Q: What does r²SCAN give for monoclinic yttrium indium rhodium oxide Y3InRh4O12 [Pm]?
A: The magnetic moment is 0.00 μB/formula unit.

Task: estimate the r²SCAN result for rhombohedral thallium yttrium oxide TlYO2 [R-3m].
Answer: magnetic moment 0.00 μB/formula unit

Task: estimate the r²SCAN+U result for Rb2Fe4O7 [P-31m].
Answer: magnetic moment 0.00 μB/formula unit

Task: estimate the r²SCAN+D4 result for V2O5 [I4/m].
Answer: magnetic moment 0.00 μB/formula unit